First-principles data

NdFe2Si2 (I4/mmm), (101) surface, ending in Fe over Si
functional: DFT-r2SCAN
electron work function: 4.4 eV

monoclinic Y6As5 (C2/m, #12), (131) surface
functional: DFT-PBEsol
electron work function: 3.6 eV

hexagonal Y6FeSb2 (P-62m, #189), (11-20) surface, Y termination above 2 Y
functional: r2SCAN+rVV10
electron work function: 3.2 eV

Fe3Co4, (001) thin film, thickness ≈ 10 Å, indexed as {100} in the underlying cubic cell, Pd substituted for the outermost Co
functional: DFT (LDA)
electron work function: 5.3 eV

tetragonal Mg4MnPd5 (P4/mmm, #123), (110) surface, 8.5 Å thick film
functional: HSE12s
remark: not the ground state
electron work function: 4.0 eV

Heusler Cu2HfAl (Fm-3m), (111) surface, ending in half a plane of Cu over Hf
functional: DFT-r2SCAN
electron work function: 4.0 eV

orthorhombic Y3WB7 (Cmcm, #63), (001) surface, B termination above B and YWB
functional: DFT-r2SCAN
electron work function: 4.1 eV

cubic PdCdSb (F-43m, #216), (110) surface
functional: DFT-r2SCAN
electron work function: 4.6 eV

orthorhombic AgAu3Zn2 (Cmmm, #65), (110) surface, a half-occupied layer of Ag termination above Au
functional: DFT-r2SCAN
electron work function: 4.5 eV

tetragonal Hf3RuPd2 (P4/mmm, #123), (110) surface, 9.0 Å thick film
functional: HISS
electron work function: 4.0 eV

cubic Ni2TiSn (Fm-3m, #225), (110) surface, ISPIN = 1
functional: DFT-PBEsol
electron work function: 4.5 eV

Y6GaAl2 (Immm), (011) surface, ending in YAl over 2 Y
functional: DFT-r2SCAN
electron work function: 3.6 eV

monoclinic Nd2Rh4In3 (C2/m, #12), (010) surface
functional: DFT-r2SCAN
electron work function: 3.7 eV

rhombohedral Ti3Nb2C3N2 (R-3m, #166), (10-17) surface
functional: DFT-r2SCAN
electron work function: 3.1 eV

tetragonal Mg2Pt (I4/mcm, #140), (101) surface, 10.5 Å thick film
functional: DFT-r2SCAN
electron work function: 3.8 eV

strontium hexaaluminate (SrAl12O19), (10-13) surface, Al (out of 3 Al) termination above a half-occupied layer of O and Al3O4
functional: DFT-r2SCAN
electron work function: 5.1 eV

CaMg4Au (Pmma), (100) surface, ending in Mg over Mg and CaMgAu
functional: DFT-r2SCAN
electron work function: 3.3 eV

Ag4Zn5Al (P4/mmm), (101) surface, 11.0 Å film
functional: AM05
electron work function: 3.9 eV

tetragonal Mg4ScZn5 (P4/mmm, #123), (110) surface, 9.2 Å thick film
functional: DFT-HSE06
electron work function: 3.8 eV

monoclinic RbBa3O2 (P2_1/m, #11), (10-1) surface
functional: DFT-r2SCAN
electron work function: 2.3 eV

La5As4Bi (I4/mmm), (110) surface, 12.4 Å film
functional: DFT-r2SCAN
electron work function: 3.8 eV

tetragonal Sr8Ca (I4/mmm, #139), (110) surface, 17.6 Å thick film
functional: DFT-HSE06
electron work function: 2.6 eV

monoclinic Sc5GeS5 (C2/m, #12), (010) surface, 7.8 Å thick film
functional: DFT-HSE06
electron work function: 3.5 eV

orthorhombic YFe6Ga6 (Immm, #71), (101) surface, Ga termination above Ga and 4 Fe
functional: DFT-r2SCAN
electron work function: 4.4 eV